Calculated properties

1. rhombohedral Al5Ga2P4Sb3 [R3m, No. 160]: DFT-LDA (remark: doubtful: it includes the strain energy of another functional's geometry) formation energy -0.29 eV per atom
2. orthorhombic GeMgNiO4 [Imma, No. 74]: r2SCAN+U formation energy -2.13 eV per atom
3. Ac2SeTeCl2 [P-3m1]: SevenNet-l3i5 (machine-learned potential) formation energy -1.99 eV per atom
4. tetragonal AgHf [P4/nmm, No. 129]: MACE-MPA-0 (machine-learned potential) formation energy -0.13 eV per atom
5. monoclinic Ag3Ni2O6Pt [C2/m, No. 12]: r2SCAN+U formation energy -0.77 eV per atom
6. monoclinic Cl8H2INa [C2/m, No. 12]: r2SCAN+rVV10 formation energy -0.71 eV per atom
7. tetragonal AsCuSe4 [I-4, No. 82]: MS-B86bl (remark: doubtful: it includes the strain energy of another functional's geometry) formation energy 0.22 eV per atom
8. monoclinic Nb2O12P3 [C2/c, No. 15]: r²SCAN formation energy -2.60 eV per atom
9. tetragonal Ga2LaP3 [I-4m2, No. 119]: r2SCAN+rVV10 formation energy -0.57 eV per atom
10. cubic AuNi4Pd [F-43m, No. 216]: r²SCAN formation energy 0.09 eV per atom
11. KAlHF3 [Cmmm]: r2SCAN+rVV10 formation energy -2.82 eV per atom
12. monoclinic BBaLaS4 [C2/m, No. 12]: GGA-PBEsol formation energy -1.61 eV per atom
13. LaRhCd3 [Pnma]: r²SCAN formation energy -0.40 eV per atom
14. orthorhombic La4Pd3Si [Pmm2, No. 25]: r²SCAN formation energy -0.82 eV per atom
15. tetragonal FeMn2NZn [P4/mmm, No. 123]: r²SCAN formation energy -0.28 eV per atom
16. tetragonal Au3In [P4/mmm, No. 123]: r²SCAN formation energy -0.12 eV per atom
17. Zr3TiNi4Ge4 [P-43m]: r2SCAN+rVV10 formation energy -0.83 eV per atom
18. orthorhombic CuNi2Ti5 [Imm2, No. 44]: rev-vdW-DF2 (remark: doubtful: it includes the strain energy of another functional's geometry) formation energy -0.13 eV per atom
19. orthorhombic Ga2HfNi [Cmcm, No. 63]: r²SCAN formation energy -0.58 eV per atom
20. Ba2LaZrO6 [C2/m]: r²SCAN formation energy -3.19 eV per atom